Formula & Symmetry & Theory & Remark & Result \\
\hline
Hf$_{3}$Ba$_{4}$O$_{10}$ & I4/mmm, no. 139 & OFR2 & - & conventional cell volume 513.8 Å³; number of formula units Z 2; volume per atom 15.11 Å³ \\
rhombohedral CsGeI$_{3}$ & - & PBEsol+D3 & doubtful: this method may have relaxed the cell to another structure than the given one & unit-cell volume (hexagonal axes) 594.8 Å³; number of atoms in the cell 15 \\
RhCoSb$_{6}$ & C2/m, no. 12 & r²SCAN & - & unit cell volume (Z = 4) 775.7 Å³ \\
NaKSO$_{4}$ & P3m1, no. 156 & r²SCAN & - & cell volume 193.1 Å³; number of atoms in the cell 14 \\
Bi$_{2}$Pb$_{3}$Te$_{6}$ & R$\bar{3}$m, no. 166 & r²SCAN & - & volume of the unit cell (hexagonal axes, 33 atoms) 1163 Å³ \\
CrLiRb$_{2}$O$_{4}$ & Fddd, no. 70 & r2SCAN+U & - & volume of the unit cell (Z = 8) 1128 Å³; volume per atom 17.63 Å³ \\
Al$_{2}$Rh$_{5}$TiSc$_{2}$ & R$\bar{3}$m, no. 166 & r²SCAN & - & volume of the conventional unit cell (hexagonal axes) 444.3 Å³; number of atoms in the cell 30 \\
SnRh & P2$_{1}$3, no. 198 & r²SCAN & - & cell volume (Z = 4) 137.1 Å³; volume per atom 17.14 Å³ \\
Al$_{2}$PdEu & Cmcm, no. 63 & r²SCAN & - & cell volume (16 atoms) 336.6 Å³ \\
InZnAsSe & R3m, no. 160 & r²SCAN & - & volume of the unit cell (hexagonal axes) 310.0 Å³; number of atoms in the cell 12 \\
L10 PdPt & - & rev-vdW-DF2 & - & volume of the conventional unit cell (Z = 1) 30.46 Å³ \\
RbN$_{2}$ & I4/mmm, no. 139 & r²SCAN & - & cell volume V (6 atoms) 128.4 Å³ \\